Simulation summary

With DFT-r2SCAN, we obtain for orthorhombic Al$_{4}$SbAs$_{3}$ in Amm2 a formation energy of -0.5 eV/atom.
Calculations on orthorhombic TiRh$_{3}$Zn$_{2}$ in Cmmm with DFT-r2SCAN yield a formation energy of -0.7 eV/atom.
Calculations on orthorhombic Cs$_{2}$CaBr$_{3}$Cl in Immm with r2SCAN+rVV10 yield a formation energy of -2.3 eV/atom.
With DFT-r2SCAN, we obtain for tetragonal VCo$_{15}$Ni$_{4}$ in P4/mmm a formation energy of 0.0 eV/atom.